Calculated properties

Compound; Symmetry; Functional; Result
orthorhombic ErBiW2O9; Pnma, #62; B3LYP; "unit cell volume 730.1 Å³; number of formula units Z 4"
Ag11MnGeAs3Se16; Cm; r²SCAN+rVV10; "conventional cell volume (Z = 2) 1580 Å³; volume per atom 24.69 Å³"
Ni2GeO4; Fd-3m; PBE+U; "volume of the conventional unit cell (56 atoms) 574.6 Å³; volume per atom 10.26 Å³"
tetragonal Ca2TiVO6; P4/mmm, #123; CHGNet 0.3.0 (machine-learned potential); cell volume V (10 atoms) 115.9 Å³